Simulation summary

Crystal & Space group & Functional & Remark & Result \\
\hline
HfNbV$_{4}$ & No. 216 & WC & - & conventional cell volume 368.5 Å³; number of atoms in the cell 24 \\
SrPbSn2O6 & P4/mmm & r2SCAN & doubtful & conventional cell volume (Z = 1) 134.6 Å³ \\
SrCoPdP$_{2}$ & No. 12 & r2SCAN & - & conventional cell volume (Z = 4) 336.4 Å³; volume per atom 16.82 Å³ \\
MgGa$_{5}$ & No. 189 & HSE06 & - & conventional cell volume 112.9 Å³; number of atoms in the cell 6 \\
In$_{2}$Bi & No. 194 & PBE & doubtful: the k-mesh, or the interpolation on it, may be too coarse & conventional cell volume (6 atoms) 178.8 Å³ \\
Co$_{2}$AlGa$_{2}$ & No. 164 & OFR2 & - & conventional cell volume 65.74 Å³; number of formula units Z 1 \\
TiPd$_{7}$ & No. 225 & r2SCAN & - & conventional cell volume 475.8 Å³; number of formula units Z 4 \\
M-yttrium tantalate & No. 15 & PET-OMAD-S (machine-learned potential) & - & conventional cell volume (24 atoms) 289.8 Å³ \\
CsCu$_{5}$Se$_{3}$ & No. 51 & HSE06 & - & conventional cell volume (Z = 2) 385.2 Å³ \\
YBiTe$_{3}$ & No. 156 & rev-vdW-DF2 & - & conventional cell volume 174.2 Å³; number of atoms in the cell 5 \\
Mg$_{6}$Ag$_{5}$Tl & No. 65 & r2SCAN & - & conventional cell volume (24 atoms) 451.9 Å³ \\
Pb$_{5}$ZnSe$_{6}$ & No. 12 & PET-OMat-S (machine-learned potential) & - & conventional cell volume (Z = 2) 680.1 Å³; volume per atom 28.34 Å³ \\
Li$_{2}$CoF$_{6}$ & No. 136 & r²SCAN+U & - & conventional cell volume (Z = 2) 178.2 Å³ \\
C$_{3}$Sb$_{4}$ & No. 12 & r²SCAN+rVV10 & - & conventional cell volume (Z = 16) 2415 Å³ \\
Sc$_{3}$AsTe$_{3}$ & No. 11 & r2SCAN & - & conventional cell volume 379.5 Å³; number of formula units Z 2 \\
Tl$_{3}$FeCl$_{5}$ & No. 63 & r²SCAN+U+rVV10 & - & conventional cell volume (36 atoms) 938.5 Å³ \\